formula; symmetry; system; functional; remark; result
CHf3Si; Cmcm, orthorhombic; -; r2SCAN meta-GGA; -; "zz component of the Si electric-field-gradient tensor in its principal axis system -0.83 ×10²¹ V/m²; Si quadrupolar asymmetry parameter ηQ 0.68; zz component of the C electric-field-gradient tensor in its principal axis system -0.49 ×10²¹ V/m²; C quadrupolar asymmetry parameter ηQ 0.26"
CsCl-type YTl; Pm-3m; -; r2SCAN meta-GGA; -; B0 61 GPa
AlAs3In7Sb5; P3m1, trigonal; Sn(Al) defect, 1 out of 4; DFT (PBEsol); -; ΔE_sub 0.52 eV
Hf2Se10Sn2Ta; C2/m, monoclinic; 2D slab, 2 layers thick; r²SCAN+D3(BJ); doubtful: the cells may differ in a second way, such as a distortion that only some of them made, so their differences needn't come from the stated change; cleaving energy 0.33 J m-2
silicon-I; -; Li(i)-Al(Si) complex; r2SCAN meta-GGA; -; complex binding energy ((Al(Si)–Li(i)) (q = 0) formed from Al(Si) (q = -1) + Li(i) (q = +1), positive if bound) 0.53 eV
HfP2V3; I4mm, tetragonal; +1.5% isotropic strain within the (110) plane; HSE06 hybrid DFT; -; calculated bandgap 0.00 eV
S4Tl4U; C2/m, monoclinic; -; HSE06 hybrid DFT; -; calculated min. direct gap 2.19 eV
Ag2HgSSnTe3; Cm, monoclinic; -; r²SCAN+rVV10; -; κL along the highest-κ direction at 300 K (r2SCAN, BTE) 0.41 W m⁻¹ K⁻¹
NiAuF6; R-3; -; r²SCAN+U; -; "in-plane electron effective mass m*ab 4.6 mₑ; electron effective mass along the c axis 2.1 mₑ"
SnVSbO6; P42nm; -; r²SCAN+U; -; separation of the two highest valence bands in the VBM spin channel 0.00 eV
Al2HfTi2; -; (100)-cut slab, roughly 7 angstroms thick, using the ordered phase's crystallographic axes, outermost aluminum atoms replaced by magnesium; HSE12s; doubtful; net spin moment 0.30 μB per atom
Ag2Al2STe3; C2, monoclinic; -; r2SCAN meta-GGA; -; r2SCAN-calculated gap in the absence of spin-orbit effects 1.74 eV
GaIn3N4; Cm, monoclinic; evaluated at temperature T = 600 K; r2SCAN meta-GGA; -; "frequency at which the normalised accumulated lattice thermal conductivity reaches 50% 74 cm⁻¹; frequency at which the normalised accumulated lattice thermal conductivity reaches 90% 157 cm⁻¹"
CaI6SbTl; P312, trigonal; -; r²SCAN+rVV10; -; "zz component of the Tl electric-field-gradient tensor in its principal axis system -0.172 ×10²¹ V/m²; Tl quadrupolar asymmetry parameter ηQ 0.00; zz component of the Ca electric-field-gradient tensor in its principal axis system 0.134 ×10²¹ V/m²; Ca quadrupolar asymmetry parameter ηQ 0.00; magnitude of CQ(Ca) 0.132 MHz; highest zero-field quadrupole resonance frequency of the Ca nuclei 0.028 MHz"
rhodium sesquioxide(II); -; -; r2SCAN meta-GGA; -; "percent a-axis strain at 1% volumetric strain 0.39; percentage b-axis strain at 1% volumetric strain 0.31; percent c-axis strain at 1% volumetric strain 0.30"
non-crystalline Ge33Si8S30Se29; -; -; r²SCAN+rVV10; a learned potential made the glass; "phonon heat capacity Cv(100 K) in the harmonic approximation 0.248 J g⁻¹ K⁻¹; phonon heat capacity Cv(150 K) in the harmonic approximation 0.312 J g⁻¹ K⁻¹; phonon heat capacity Cv(200 K) in the harmonic approximation 0.349 J g⁻¹ K⁻¹; phonon heat capacity Cv(250 K) in the harmonic approximation 0.371 J g⁻¹ K⁻¹; phonon heat capacity Cv(300 K) in the harmonic approximation 0.385 J g⁻¹ K⁻¹; phonon heat capacity Cv(400 K) in the harmonic approximation 0.401 J g⁻¹ K⁻¹"
MnO11P4; P21/c, monoclinic; -; r²SCAN+U and HSE06; -; ε(0) 5.1
BrGa2Hg4ITe6; P1, triclinic; -; DD-r²SCANH with spin-orbit coupling; -; bandgap difference (lowest direct − fundamental, DD-r2SCANH) 0.05 eV
HfVInN; P-3m1; -; MACE-MPA-0 (machine-learned potential); -; lowest q = 0 optical phonon frequency ν_opt (minus sign if imaginary) 48.88 cm⁻¹
calcite-type indium orthoborate; -; Mg(In) defect; r²SCAN with HSE06 band edges; further charges may be stable; luminescence band width at 300 K for capture of an electron by the defect with charge 0 0.78 eV
LiRbS4W; P21/m, monoclinic; -; r²SCAN+rVV10 shifted to the HSE06 gap; -; "589 nm refractive index for polarization 13° off the c-axis 2.38; refractive index n along [010] at λ = 589 nm 2.43; refractive index at 589 nm in a direction 31° from the a axis 2.52"
Al2S5Zn2; P21, monoclinic; put: acceptor, on: cation, density: 19, kelvin: 700, level: hse06-edges, depth: 2.2; py-sc-fermi, on r²SCAN's energies with HSE06's band edges; or more, with a chosen level of 2.2 eV; Fermi level relative to the VBM at 700 K 1.83 eV
indium gallium zinc oxide (ZnInGaO4); Cmcm, orthorhombic; Mg(Ga) defect; r²SCAN with HSE06 band edges; further charges may be stable; "no. of unpaired e⁻ (charge 0) 1; no. of unpaired e⁻ (charge -1) 0.00"
Cr2SbTe6; P-31m; -; r²SCAN+rVV10; -; heat of formation -0.27 eV atom⁻¹
Cs3Pu2ScSe6; C2/m, monoclinic; -; r²SCAN+rVV10; -; "Pu-projected spin moment magnitude from a calculation with spin-orbit coupling 4.64 μ_B; net spin magnetic moment including spin–orbit interaction 9.70 μB per formula unit"
LaSb2Sc; R-3m, rhombohedral; -; r²SCAN+rVV10; -; calculated Eg (with SOC) 0.00 eV
Mg7RuY3; P63/mmc, hexagonal; -; r2SCAN meta-GGA; -; "average volume of yttrium atoms by Bader partitioning 20.0 Å^3; average volume of magnesium atoms by Bader partitioning 25.8 Å^3; average volume of ruthenium atoms by Bader partitioning 32.2 Å^3"
BiEuPb2; P4/mmm, tetragonal; -; r²SCAN+rVV10; -; "normalized first moment of the occupied Pb 6p projected density of states about EF -2.55 eV; electron occupation of the 6s subshell per bismuth atom 1.7; normalized first moment of the occupied Bi 6s projected density of states about EF -10.94 eV; electron occupation of the 6p subshell per bismuth atom 3.2; normalized first moment of the occupied Bi 6p projected density of states about EF -2.56 eV"
Fe2Mn2NbTa; Imm2, orthorhombic; SL with (m, n) = (1, 1); r2SCAN meta-GGA; -; "crystal density 10.84 g/cm3; mean nearest-neighbour distance 2.482 Å; unit-cell parameter a 4.668 Å; b-axis lattice constant 4.845 Å; length of lattice vector c 6.714 Å; mean separation ⟨d⟩ between niobium and its 16 closest neighbors 2.819 Å"
CuOScTe; P4/nmm, tetragonal; -; r2SCAN meta-GGA; -; "vibrational Helmholtz free energy at 50 K 39 meV per atom; vibrational Helmholtz free energy at 100 K 35 meV per atom; vibrational Helmholtz free energy at 200 K 16 meV per atom; vibrational Helmholtz free energy at 298 K -13 meV per atom; vibrational Helmholtz free energy at 600 K -141 meV per atom; vibrational Helmholtz free energy at 1000 K -370 meV per atom"
C7H6ClNO5; P21, monoclinic; -; r²SCAN+rVV10; -; calculated bandgap 3.85 eV
Cs4Mn3F10; I4/mmm; -; HSE06 hybrid DFT; -; calculated min. direct gap 5.71 eV